a-SiO2/a-HfO2 (oxide layer: 75% Ca + 25% Li) by r2SCAN (remark: a learned potential made the glass) => threshold shift -0.834 V, added thickness 1.70 Å, energy per cation from its crystalline oxide -0.710 eV
amorphous-SiO2/mostly crystalline HfO2 interface with an oxide layer of Ta at a dose of 3.6×10¹⁴ cations per cm² by r2SCAN (remark: a learned potential made the glass; this method failed its lab check) => threshold shift -0.264 V, added thickness 1.683 Å, energy per cation from its crystalline oxide 0.215 eV